Calculated properties

Na2SnGeI6 (space group R3) was studied in DFT (LDA), where its cell volume V (hexagonal axes) equals 1058 Å³, its number of formula units Z equals 3 and its volume per atom equals 35.26 Å³.
Ga6P4SbAs (space group Cm) was studied in DFT-r2SCAN, where its cell volume V (24 atoms) equals 525.9 Å³ and its volume per atom equals 21.91 Å³.
TaAu (space group Pmmn) was studied in MACE-MPA-0 (machine-learned potential) (remark: doubtful: it relaxed to a cell whose proportions differ from the given one's by over 8%), where its cell volume V equals 70.53 Å³, its number of atoms in the cell equals 4 and its volume per atom equals 17.63 Å³.
K2ThIBr5 (space group Cm) was studied in PET-OMat-S+D3(BJ) (machine-learned potential), where its cell volume V (Z = 2) equals 735.5 Å³.
Ta11Ga4 (space group P2/m) was studied in DFT-r2SCAN, where its cell volume V equals 513.6 Å³ and its number of atoms in the cell equals 30.
Within DFT-r2SCAN, Hf2PdCu2 (space group I4/mmm) is found to have a cell volume V (Z = 2) of 161.8 Å³ and a volume per atom of 16.18 Å³.
Within PET-OMat-S (machine-learned potential), RhCo4 (space group I4/m) is found to have a cell volume V of 116.7 Å³ and a number of atoms in the cell of 10.
Th2Mo2C3 (space group C2/m) was studied in DFT-r2SCAN, where its cell volume V (14 atoms) equals 223.4 Å³ and its volume per atom equals 15.96 Å³.
Within DFT-r2SCAN, Li5NbO5 (space group C2/m) is found to have a cell volume V (22 atoms) of 212.5 Å³.
Within PET-OMAD-S (machine-learned potential), Ti4AlC2Te (space group P-6m2) is found to have a cell volume V (Z = 1) of 113.9 Å³.
orthorhombic-I zirconium(IV) oxide (space group Pbca) was studied in DFT-HSE06, where its cell volume V (Z = 8) equals 268.7 Å³ and its volume per atom equals 11.19 Å³.
Within r²SCAN+rVV10, Cs2CdI2Cl4 (space group P4/mmm) is found to have a cell volume V (Z = 1) of 373.1 Å³.